DFT results

Task: estimate the r2SCAN meta-GGA result for Na2PbP2O7 (P-1).
Answer: highest infrared-active longitudinal optical mode frequency 1204 cm-1

Q: What does r²SCAN+rVV10 give for Sr₂SbCl (I4₁/amd, #141)?
A: The energy above hull (E_hull) is 71 meV/atom, the atomisation energy per atom is 3.87 eV/atom, the density is 4.06 g/cm³ and the heat of formation with spin-orbit effects included is -1.873 eV/atom.